First-principles data

When ZnCuNi₁₄ (space group No. 38) is calculated with DFT-r2SCAN, the worst-axis resistivity scaling figure of merit ρ_0 × λ is 9.24 ×10⁻¹⁶ Ω m² and the charge-current spin polarization P_j is 57 %.
We ran r2SCAN+rVV10 on TbCsSiS₄ (space group No. 19) and found that its average QTAIM charge of Cs is 0.84 e, its average QTAIM charge of Tb is 1.99 e, its average QTAIM charge of Si is 2.71 e and its average QTAIM charge of S is -1.38 e.
When Tl₄Pd₄Ba₃ (space group No. 71) is calculated with DFT-r2SCAN, the volume per atom is 26.7 Å³ per atom.
We ran r2SCAN+rVV10 with HSE06 band edges on a S-on-Cd antisite in Cd₃SeS₂ (space group No. 43) (16b (0.01, 0.08, 0.5)) and found that its ε(2+/+) − E_v is 0.23 eV, its E_c − ε(2+/+) is 1.66 eV, its ε(+/0) − E_v is 0.53 eV, its donor ionization energy (+/0) is 1.36 eV, its acceptor ionization energy (0/-) is 1.47 eV and its E_c − ε(0/-) is 0.42 eV.